Computed values

VTi3C2Ge2 [P3m1, #156] was studied in MACE-MPA-0 (machine-learned potential), where its cell volume (Z = 1) equals 104.0 Å³.
HgOS [P1, #1] was studied in r2SCAN+rVV10, where its conventional cell volume equals 460.1 Å³, its number of formula units Z equals 8 and its volume per atom equals 19.17 Å³.
ScSrBa2 [F-43m, #216] was studied in r²SCAN, where its conventional cell volume equals 757.3 Å³, its number of formula units Z equals 4 and its volume per atom equals 47.33 Å³.
NbTaZr2N4 [P-6m2, #187] was studied in PET-OMat-S (machine-learned potential), where its unit cell volume equals 91.13 Å³, its number of formula units Z equals 1 and its volume per atom equals 11.39 Å³.
Within r2SCAN+rVV10, Pd4Mg3Si [P4/mmm, #123] is found to have a cell volume (8 atoms) of 120.9 Å³ and a volume per atom of 15.11 Å³.
ScC2 [C2/m, #12] was studied in r²SCAN, where its conventional cell volume (Z = 4) equals 134.3 Å³.
Within r²SCAN, Zr2ScO2 [R-3m, #166] is found to have a unit cell volume (hexagonal axes) of 210.9 Å³ and a number of atoms in the cell of 15.
Within PET-OMAD-S (machine-learned potential), CuO [I41/a, #88] is found to have a cell volume V of 313.8 Å³ and a number of atoms in the cell of 32.